Computed values

At the r2SCANh level, BeMg7S6Se2 (P3m1) shows a calculated band gap Eg of 3.9 eV.